r2SCAN run on Ba1 Bi1 K1 O5 Sr1 (Cc, #9) finished: magnetic moment = 0.0 μ_B/atom
r2SCAN+rVV10 run on β-BaCu2S2 finished: magnetic moment = 0.0 μ_B/atom
r2SCAN+rVV10 run on Na2 S3 Ti1 (C2/m, #12) finished: magnetic moment = 0.0 μ_B/atom
PBE run on Co2Cu3 (Immm) finished: magnetic moment = 0.7 μ_B/atom